Computed values

When VFeNaSe3 in P2_1/m, No. 11 is calculated with r²SCAN, the spin polarization of the current is 7 %. We ran r2SCAN+rVV10 on PaHIBr in R3m, No. 160 and found that its spin polarization of the current is 100 %.